Calculations on Ta4WTe2 (space group I4/mmm) with r2SCAN+rVV10 yield a hyperbolic window width ΔE of 0.04 eV, a C* of 4, a CIE L* of 78, an a* (+ red, − green) of 0.00, a b* of 4 and a minimum ħω_p over polarizations of 1.39 eV.
Calculations on Hg₄SeS₃ (space group P4̄3m) with HSE06 hybrid DFT yield a calculated band-gap energy of 0.3 eV.
With PBE+D3(BJ), we obtain for a sheet of InS (space group P63/mmc) (2 layers) a cleavage energy of 0.3 J/m².
With r2SCAN meta-GGA, we obtain for MgNiZnSn (space group F4̄3m) a total magnetic moment per atom of 0.0 μB/atom.
With r2SCAN+D4, we obtain for Bi₃CdO₅I (space group P2₁) (remark: without LO-TO splitting) a maximum zone-center phonon frequency (no LO-TO splitting) of 545 1/cm.
With DFT-LDA, we obtain for ZrSeTe (space group P3m1) a V/N of 26 A^3/atom.
With DFT (PBEsol), we obtain for delafossite CuInO2 (space group R-3m) (at 9 GPa) a calculated band-gap energy of 0.5 eV.
With DFT-LDA, we obtain for Zn₃NSb (space group Pm3̄m) a calculated band-gap energy of 0.0 eV.
Calculations on BaCaTi2O6 (space group Fm-3m) with r2SCAN meta-GGA yield a V/N of 12 A^3/atom.
With DFT-LDA, we obtain for MgGeO2 (space group P4mm) (remark: doubtful) a lowest q = 0 optical phonon frequency ν_opt (minus sign if imaginary) of 123.0 1/cm.
Calculations on CsNb₆Se₈ (space group P3̄) with r2SCAN+rVV10 yield a V/N of 21 A^3/atom.
Calculations on MoFe₆Al (space group P4/mmm) with r2SCAN meta-GGA yield a formation energy of 0.0 eV/atom.
Calculations on a two-dimensional crystal of MgIn₂Se₄ (space group R3̄m) (1 layer) with DFT (PBE) yield an E_vac − E_CBM of 4.4 eV.
Calculations on TiAl₂Si (space group I4/mmm) with r2SCAN meta-GGA yield a V/N of 15 A^3/atom.
Calculations on Ca₃NbON₃ (space group R3m) with r2SCAN+rVV10 yield a V/N of 14 A^3/atom.
Experiment gives Be (P63/mmc) at ambient pressure a density of 1.84 g/cm³ (fibre). Experiment gives Be (hcp, P63/mmc) at ambient pressure a = 2.285, c = 3.583 Å. Calculations on Be (space group P6₃/mmc) (at 6 GPa) with DFT (PBEsol) yield an a of 2.220 Å, a lattice parameter c of 3.518 Å, a D_calc of 1.993 g/cm³, an average nearest-neighbor distance ⟨dNN⟩ of 2.177 Å, a shortest center-to-vertex distance in the Be coordination polyhedron of 2.177 Å and a longest Be–neighbour distance in the first coordination sphere of 2.220 Å.